Computed values

We ran DFT-r2SCAN on PdSeO<sub>3</sub> (space group No. 62) (for T = 300 K) and found that its intragranular κ<sub>lat</sub> along the a axis (grain size 100 nm) is 3.5 W/mK, its intragranular κ<sub>lat</sub> along the b axis (grain size 100 nm) is 7.8 W/mK and its intragrain lattice thermal conductivity along c for a grain size of 100 nm is 2.1 W/mK. When Ba<sub>5</sub>Ir<sub>2</sub>O<sub>9</sub> (space group No. 150) (for T = 600 K) is calculated with DFT-r2SCAN, the intragranular κ<sub>lat</sub> along the a axis (grain size 100 nm) is 0.83 W/mK, the intragranular κ<sub>lat</sub> along the b axis (grain size 100 nm) is 0.83 W/mK and the intragrain lattice thermal conductivity along c for a grain size of 100 nm is 1.3 W/mK. When rhombohedral CoZrF6 (space group R-3) (at 300 K) is calculated with r²SCAN+U, the intragranular κ<sub>lat</sub> along the a axis (grain size 100 nm) is 2.3 W/mK, the intragranular κ<sub>lat</sub> along the b axis (grain size 100 nm) is 2.3 W/mK and the intragrain lattice thermal conductivity along c for a grain size of 100 nm is 2.8 W/mK. When CaPt3O6 (space group Cmmm) (at 300 K) is calculated with DFT-r2SCAN, the intragranular κ<sub>lat</sub> along the a axis (grain size 100 nm) is 17 W/mK, the intragranular κ<sub>lat</sub> along the b axis (grain size 100 nm) is 13 W/mK and the intragrain lattice thermal conductivity along c for a grain size of 100 nm is 24 W/mK. When BaAuSF (space group Cmme) (at 300 K) is calculated with DFT-r2SCAN, the intragranular κ<sub>lat</sub> along the a axis (grain size 100 nm) is 2.2 W/mK, the intragranular κ<sub>lat</sub> along the b axis (grain size 100 nm) is 1.9 W/mK and the intragrain lattice thermal conductivity along c for a grain size of 100 nm is 0.99 W/mK. We ran DFT-r2SCAN on La3BeCrS7 (space group P63) (at 600 K) and found that its intragranular κ<sub>lat</sub> along the a axis (grain size 100 nm) is 0.85 W/mK, its intragranular κ<sub>lat</sub> along the b axis (grain size 100 nm) is 0.85 W/mK and its intragrain lattice thermal conductivity along c for a grain size of 100 nm is 1.5 W/mK. When warwickite-type MgGaO(BO<sub>3</sub>) (for T = 300 K) is calculated with DFT-r2SCAN, the intragranular κ<sub>lat</sub> along the a axis (grain size 100 nm) is 3.9 W/mK, the intragranular κ<sub>lat</sub> along the b axis (grain size 100 nm) is 7.6 W/mK and the intragrain lattice thermal conductivity along c for a grain size of 100 nm is 4.3 W/mK. We ran r²SCAN+rVV10 on ordered Mg<sub>0.25</sub>Hg<sub>0.5</sub>Cd<sub>0.25</sub>Se (space group No. 121) (for T = 300 K) and found that its intragranular κ<sub>lat</sub> along the a axis (grain size 100 nm) is 0.60 W/mK, its intragranular κ<sub>lat</sub> along the b axis (grain size 100 nm) is 0.60 W/mK and its intragrain lattice thermal conductivity along c for a grain size of 100 nm is 0.33 W/mK. We ran r²SCAN+rVV10 on RbTbSe2 (space group R-3m) (at 600 K) and found that its intragranular κ<sub>lat</sub> along the a axis (grain size 100 nm) is 1.6 W/mK, its intragranular κ<sub>lat</sub> along the b axis (grain size 100 nm) is 1.6 W/mK and its intragrain lattice thermal conductivity along c for a grain size of 100 nm is 0.89 W/mK. When CaScGaS<sub>4</sub> (space group No. 74) (for T = 300 K) is calculated with DFT-r2SCAN, the intragranular κ<sub>lat</sub> along the a axis (grain size 100 nm) is 4.0 W/mK, the intragranular κ<sub>lat</sub> along the b axis (grain size 100 nm) is 4.6 W/mK and the intragrain lattice thermal conductivity along c for a grain size of 100 nm is 4.5 W/mK. When ZnInGaTe2Se2 (space group P1) (at 300 K) is calculated with r²SCAN+rVV10, the intragranular κ<sub>lat</sub> along the a axis (grain size 100 nm) is 2.2 W/mK, the intragranular κ<sub>lat</sub> along the b axis (grain size 100 nm) is 2.4 W/mK and the intragrain lattice thermal conductivity along c for a grain size of 100 nm is 3.0 W/mK. We ran DFT-r2SCAN on Lu<sub>2</sub>GeO<sub>5</sub> (space group No. 15) (for T = 300 K) and found that its intragranular κ<sub>lat</sub> along the a axis (grain size 100 nm) is 2.0 W/mK, its intragranular κ<sub>lat</sub> along the b axis (grain size 100 nm) is 2.1 W/mK and its intragrain lattice thermal conductivity along c for a grain size of 100 nm is 1.9 W/mK.